First-principles data

| formula | symmetry | method | result |
|---|---|---|---|
| rhombohedral CsKV2Cl8 | No. 148 | r²SCAN+U+rVV10 | conventional cell volume (hexagonal axes) 1099 Å³; number of formula units Z 3 |
| tetragonal Ni2Mn3O8 | No. 96 | r²SCAN | conventional cell volume 533.5 Å³; number of formula units Z 4 |
| Pb2ScNbO6 | Pa-3 | r²SCAN | conventional cell volume 545.6 Å³; number of formula units Z 4; volume per atom 13.64 Å³ |
| tetragonal CdZnS2 | No. 115 | PBEsol | conventional cell volume (4 atoms) 87.50 Å³ |
| trigonal ZrSeS | No. 156 | HSE06+D3 | conventional cell volume (3 atoms) 67.77 Å³; volume per atom 22.59 Å³ |
| tetragonal Ta4NbW5 | No. 123 | r²SCAN+SOC | conventional cell volume 167.8 Å³; number of formula units Z 1 |
| triclinic Zr2MoO6 | No. 2 | r²SCAN+U | conventional cell volume 102.2 Å³; number of formula units Z 1 |
| L10 PtCd | - | r²SCAN | conventional cell volume (Z = 1) 34.02 Å³ |
| B2 RuAl | Pm-3m | LDA | conventional cell volume 25.84 Å³; number of atoms in the cell 2 |
| monoclinic MoCrB8 | No. 10 | r²SCAN | conventional cell volume 79.20 Å³; number of formula units Z 1 |
| monoclinic K2Hg2CdTe4 | No. 12 | r²SCAN+rVV10 | conventional cell volume (18 atoms) 596.5 Å³; volume per atom 33.14 Å³ |
| trigonal Bi8Se3P | No. 156 | r²SCAN+D3(BJ) | conventional cell volume 357.0 Å³; number of atoms in the cell 12 |
| FrLiHgTeSe | C2221 | mBEEF | conventional cell volume (20 atoms) 660.8 Å³ |
| cubic zinc telluride | No. 216 | mBEEF | conventional cell volume (8 atoms) 233.2 Å³; volume per atom 29.16 Å³ |
| triclinic Ba2Te3S | No. 1 | r²SCAN | conventional cell volume (6 atoms) 233.0 Å³ |
| cubic Al3GaSb4 | No. 215 | PET-MAD-S 1.6 (machine-learned potential) | conventional cell volume 235.3 Å³; number of formula units Z 1 |
| monoclinic VPdAu | No. 15 | r²SCAN | conventional cell volume (12 atoms) 185.2 Å³; volume per atom 15.43 Å³ |
| monoclinic MgSn2 | No. 15 | PBEsol | conventional cell volume (12 atoms) 293.3 Å³ |
| rhombohedral AgAsSe2 | No. 166 | RPBE | conventional cell volume (hexagonal axes) 272.2 Å³; number of atoms in the cell 12 |
| orthorhombic SrMgGe | No. 62 | LDA | conventional cell volume 290.7 Å³; number of atoms in the cell 12; volume per atom 24.22 Å³ |
| MoSi2-type Zr2Pd | No. 139 | BEEF-vdW | conventional cell volume 122.4 Å³; number of atoms in the cell 6 |
| rhombohedral calcium hexafluorosilicate | No. 148 | r²SCAN+rVV10 | conventional cell volume (hexagonal axes, 24 atoms) 299.3 Å³ |
| jalpaite Ag3CuS2 | - | r²SCAN-L | conventional cell volume 901.0 Å³; number of formula units Z 8 |
| orthorhombic Ti2Co3GeSi3 | No. 38 | PBE | conventional cell volume (18 atoms) 237.6 Å³; volume per atom 13.20 Å³ |
| orthorhombic MgCd2Hg2Se5 | No. 44 | PBEsol | conventional cell volume 559.9 Å³; number of formula units Z 2 |
| trigonal Co2UO6 | No. 162 | HSE06 | conventional cell volume 91.62 Å³; number of formula units Z 1 |
| monoclinic Rh2GaAs | No. 4 | r²SCAN+rVV10 | conventional cell volume (Z = 2) 115.8 Å³ |
| tetragonal Ga3Al2As2Sb3 | No. 119 | r²SCAN | conventional cell volume (20 atoms) 529.9 Å³; volume per atom 26.49 Å³ |
| orthorhombic IrMoO5 | No. 38 | PBE | conventional cell volume (Z = 2) 186.1 Å³ |
| rhombohedral LiZnH3 | No. 167 | HISS | conventional cell volume (hexagonal axes, 30 atoms) 289.0 Å³ |
| trigonal barium tetragermanate | No. 150 | r²SCAN+rVV10 | conventional cell volume 552.0 Å³; number of atoms in the cell 42; volume per atom 13.14 Å³ |
| cubic Zr4Se3S | No. 221 | r²SCAN | conventional cell volume 158.9 Å³; number of atoms in the cell 8; volume per atom 19.86 Å³ |